Calculated properties

Sr3Cu2RuO9 (space group P-3m1)
functional: r2SCAN
d(log moment)/d(log volume): -0.34
bulk modulus B: 155 GPa

SrZn2F7 (space group Cmmm)
functional: r2SCAN
d(log moment)/d(log volume): 0.08
bulk modulus B: 83.2 GPa

MnTeY<sub>3</sub> (space group #11)
functional: r2SCAN+rVV10
d(log moment)/d(log volume): 0.78
bulk modulus B: 57.1 GPa

FeGe<sub>4</sub>Ir<sub>2</sub> (space group #12)
functional: r2SCAN
d(log moment)/d(log volume): 1.31
bulk modulus B: 103 GPa

Ba<sub>2</sub>O<sub>4</sub>Y (space group #139)
functional: r2SCAN
d(log moment)/d(log volume): 0.17
bulk modulus B: 89.1 GPa

Co<sub>3</sub>RhSc<sub>2</sub> (space group #194)
functional: r2SCAN
d(log moment)/d(log volume): 1.20
bulk modulus B: 146 GPa

AlCrMn<sub>2</sub> (space group #123)
functional: r2SCAN
d(log moment)/d(log volume): 0.98
bulk modulus B: 72.6 GPa

Au<sub>2</sub>PdTi (space group #59)
functional: r2SCAN
d(log moment)/d(log volume): 3.75
bulk modulus B: 173 GPa

Ga<sub>3</sub>N<sub>3</sub>V<sub>4</sub>Zr<sub>2</sub> (space group #15)
functional: r2SCAN
d(log moment)/d(log volume): 5.53
bulk modulus B: 150 GPa

As<sub>4</sub>Co<sub>3</sub>La<sub>2</sub>Ni (space group #115)
functional: r2SCAN
d(log moment)/d(log volume): 1.40
bulk modulus B: 126 GPa

Sr3CrSb2O9 (space group P-3m1)
functional: r2SCAN+U
d(log moment)/d(log volume): 0.07
bulk modulus B: 159 GPa

Fe5Ni (space group P4/mmm)
functional: r2SCAN
d(log moment)/d(log volume): 0.42
bulk modulus B: 183 GPa

Ca<sub>2</sub>FeGe<sub>4</sub>Pt<sub>3</sub> (space group #115)
functional: r2SCAN
d(log moment)/d(log volume): 0.68
bulk modulus B: 110 GPa

La6RuTe5 (space group C2/m)
functional: r2SCAN+rVV10
d(log moment)/d(log volume): 2.29
bulk modulus B: 50.1 GPa

NbPd<sub>4</sub>V (space group #47)
functional: r2SCAN
d(log moment)/d(log volume): 2.42
bulk modulus B: 190 GPa

Y4CBiSb (space group Cmcm)
functional: r2SCAN+rVV10
d(log moment)/d(log volume): -2.26
bulk modulus B: 70.6 GPa

TaVTe4 (space group P2/m)
functional: r2SCAN+rVV10
d(log moment)/d(log volume): 0.36
bulk modulus B: 27.3 GPa

La<sub>3</sub>MnPd<sub>12</sub> (space group #123)
functional: r2SCAN
d(log moment)/d(log volume): 0.20
bulk modulus B: 125 GPa

Co<sub>4</sub>CuNb (space group #216)
functional: r2SCAN
d(log moment)/d(log volume): 1.27
bulk modulus B: 194 GPa

GaPtTi<sub>2</sub> (space group #123)
functional: r2SCAN
d(log moment)/d(log volume): 0.87
bulk modulus B: 159 GPa

Co<sub>5</sub>Ga<sub>3</sub>Sn<sub>2</sub> (space group #63)
functional: r2SCAN
d(log moment)/d(log volume): 2.16
bulk modulus B: 130 GPa

Ag<sub>3</sub>ScY<sub>4</sub> (space group #47)
functional: r2SCAN
d(log moment)/d(log volume): 5.11
bulk modulus B: 61.4 GPa

CaLaMg (space group #129)
functional: r2SCAN
d(log moment)/d(log volume): 1.46
bulk modulus B: 24.7 GPa

AlBiTi<sub>6</sub> (space group #38)
functional: r2SCAN
d(log moment)/d(log volume): 5.25
bulk modulus B: 107 GPa

Fe<sub>3</sub>Nb<sub>2</sub>Ru (space group #194)
functional: r2SCAN
d(log moment)/d(log volume): 1.46
bulk modulus B: 185 GPa

CrIr<sub>6</sub>Mn (space group #187)
functional: r2SCAN
d(log moment)/d(log volume): 2.59
bulk modulus B: 293 GPa

MnZr<sub>4</sub> (space group #87)
functional: r2SCAN
d(log moment)/d(log volume): 1.93
bulk modulus B: 83.3 GPa

O<sub>6</sub>PdPtTe (space group #163)
functional: r2SCAN
d(log moment)/d(log volume): 0.14
bulk modulus B: 134 GPa

MnPtTe<sub>4</sub> (space group #12)
functional: r2SCAN+rVV10
d(log moment)/d(log volume): 0.52
bulk modulus B: 41.3 GPa

BaInMg<sub>2</sub>Rh (space group #123)
functional: r2SCAN
d(log moment)/d(log volume): -0.27
bulk modulus B: 50.5 GPa

FeIrO<sub>6</sub>Sn (space group #163)
functional: r2SCAN+U
d(log moment)/d(log volume): 0.21
bulk modulus B: 179 GPa

Hf6Co16Si7 (space group Fm-3m)
functional: r2SCAN
d(log moment)/d(log volume): 2.72
bulk modulus B: 206 GPa